## Ag4BaGe2 (R-3m, #166), spin-orbit: if heavy
DFT (r2SCAN) results
logarithmic mean energy of the phonons that couple in r2SCAN, with any correction for spin-orbit coupling: 2.0 meV
London penetration depth without defects in r2SCAN, with any correction for spin-orbit coupling: 65 nm
coherence length without defects in r2SCAN, with any correction for spin-orbit coupling: 238 nm
spread of the superconducting gap over the Fermi surface in r2SCAN, with any correction for spin-orbit coupling: 72 %
product of λ and the phonons' mean square energy in r2SCAN, with any correction for spin-orbit coupling: 52 meV²
depairing current density without defects: 10 MA/cm²